Simulation summary

Task: estimate the AMSET (on r2SCAN's bands) result for Sr3Al2P4 [C2/c, #15] (wavelength: 355, thickness: 2000, diameter: 50, bias: 3, gap: HSE06, bands: semilocal).
Answer: μe in the photodiode 25.8 cm² V⁻¹ s⁻¹ and μh (photodiode) 42.3 cm² V⁻¹ s⁻¹

Q: What does AMSET (on r2SCAN's bands) give for Ba2PbO3 [P21/c, #14] (wavelength: 355, thickness: 2000, diameter: 50, bias: 3, gap: HSE06, bands: semilocal)?
A: The μe in the photodiode is 4.0 cm² V⁻¹ s⁻¹ and the μh (photodiode) is 8.5 cm² V⁻¹ s⁻¹.

Q: What does AMSET (on r2SCAN's bands) give for CdZn(CN2)2 [I212121, #24] (wavelength: 248, thickness: 2000, diameter: 50, bias: 3, gap: HSE06, bands: semilocal)?
A: The μe in the photodiode is 11.1 cm² V⁻¹ s⁻¹ and the μh (photodiode) is 2.3 cm² V⁻¹ s⁻¹.